DFT results

Crystal; Space group; Theory; Remark; Result
In₄CuZr₅; P4/mmm; r2SCAN; -; "unit cell volume 209.5 Å³; number of formula units Z 1; volume per atom 20.95 Å³"
Zn₂Si₂O₉B₂; P4̄; r²SCAN+rVV10; -; "unit cell volume (60 atoms) 810.6 Å³; volume per atom 13.51 Å³"
Ga₃RhY; Pm3̄m; r2SCAN; -; unit cell volume (Z = 3) 260.9 Å³
Sc2Al4As5Se; C2; HISS; -; "unit cell volume 458.7 Å³; number of formula units Z 2"
Al₈Cu₂AuAg; C222; EAM (force field); doubtful: it relaxed to a cell whose proportions differ from the given one's by over 8%; "unit cell volume 414.5 Å³; number of atoms in the cell 24"
tetragonal lanthanum carbide; -; vdW-DF2; -; "unit cell volume 109.7 Å³; number of atoms in the cell 6; volume per atom 18.29 Å³"
B₄NP₂As; Pm; PET-OMAD-S (machine-learned potential); -; "unit cell volume 83.88 Å³; number of formula units Z 1"
BiCaBaH; P6̄m2; LDA; -; "unit cell volume 109.3 Å³; number of atoms in the cell 4; volume per atom 27.32 Å³"
CsPbBr₃ (caesium lead bromide); I4/mcm; HSE06; -; "unit cell volume 826.0 Å³; number of formula units Z 4; volume per atom 41.30 Å³"
Cd4Zn2S3Te3; P3m1; PBEsol; -; unit cell volume (12 atoms) 327.1 Å³
GaIr₂TiLa; I4̄m2; r2SCAN; -; "unit cell volume (Z = 2) 193.1 Å³; volume per atom 19.31 Å³"
CoB₂ (cobalt diboride); P6₃/mmc; HSE06; -; "unit cell volume (Z = 2) 44.99 Å³; volume per atom 7.498 Å³"
Cu₂RhMg; I4/mmm; PBEsol; -; "unit cell volume 105.9 Å³; number of formula units Z 2"
Al₂Li₁₅Si₃; R3m; PBE; -; "unit cell volume (hexagonal axes) 919.2 Å³; number of formula units Z 3"
Li3MgB6C6; P-31m; r2SCAN; -; unit cell volume (16 atoms) 138.4 Å³
Zn₂Pt₂Ba; I4/mmm; HSE06; -; unit cell volume (Z = 2) 212.1 Å³